{"formula": "KAlTe2", "sg": "I4/mcm", "xc": "r2SCAN meta-GGA", "conventional cell volume (Z = 4) [Å³]": 524.1}
{"formula": "Ti₂NbWCo₂", "sg": "I4/mmm", "xc": "SevenNet-0 (machine-learned potential)", "unit cell volume (Z = 4) [Å³]": 351.1}
{"formula": "Cu2MnSiS3Se", "sg": "Cm", "xc": "PET-OMat-S (machine-learned potential)", "unit-cell volume [Å³]": 309.3, "number of formula units Z": 2}
{"formula": "BaPbI", "sg": "P4/nmm", "xc": "r2SCAN+rVV10", "volume of the unit cell (Z = 2) [Å³]": 233.8, "volume per atom [Å³]": 38.97}
{"formula": "HgBe₄SSe₄", "sg": "R3m", "xc": "TPSS", "unit-cell volume (hexagonal axes, Z = 3) [Å³]": 567.9, "volume per atom [Å³]": 18.93}
{"formula": "CoRh₂Se₂O₂", "sg": "Imma", "xc": "PET-OMAD-S (machine-learned potential)", "unit cell volume (28 atoms) [Å³]": 373.8, "volume per atom [Å³]": 13.35}
{"formula": "La2CoCuSi4", "sg": "Amm2", "xc": "GGA-PBEsol", "volume of the conventional unit cell [Å³]": 284.1, "number of formula units Z": 2, "volume per atom [Å³]": 17.76}
{"formula": "Cu₅In", "sg": "P2/m", "xc": "r2SCAN meta-GGA", "unit-cell volume (6 atoms) [Å³]": 78.20}
{"formula": "Sn6SiO8", "sg": "P63mc", "xc": "SevenNet-l3i5 (machine-learned potential)", "unit-cell volume [Å³]": 574.0, "number of atoms in the cell": 30}
{"formula": "Cu", "sg": "Fm-3m", "xc": "GGA-PBE", "volume of the conventional unit cell [Å³]": 48.33, "number of atoms in the cell": 4}
{"formula": "KInCl₂", "sg": "R-3m", "xc": "DFT-LDA", "remark": "doubtful: it relaxed to a cell whose proportions differ from the given one's by over 8%", "unit cell volume (hexagonal axes) [Å³]": 390.9, "number of formula units Z": 3, "volume per atom [Å³]": 32.57}
{"formula": "MgIn₂SiO₆", "sg": "R-3", "xc": "SevenNet-l3i5+D3(BJ) (machine-learned potential)", "cell volume V (hexagonal axes, Z = 3) [Å³]": 311.5}